First-principles data

At the hybrid DFT (HSE06) level, Ru2 V1 Zn1 (P4/mmm) (-1.5% strain applied along the [110] axis) shows a minimum optical phonon frequency ω_min at the Γ point (imaginary modes negative) of 83.46 cm-1.
According to BEEF-vdW, Al2 In2 N3 P1 (Cm) (+1.5% strain applied along the [001] axis) has a minimum optical phonon frequency ω_min at the Γ point (imaginary modes negative) of 88.53 cm-1.
At the hybrid DFT (HSE06) level, RbInMo2O8 (P-3m1) shows a minimum optical phonon frequency ω_min at the Γ point (imaginary modes negative) of 33.99 cm-1.
According to DFT (PBEsol), Fe2 Pd1 Pt1 (P4/mmm) has a minimum optical phonon frequency ω_min at the Γ point (imaginary modes negative) of 112.4 cm-1.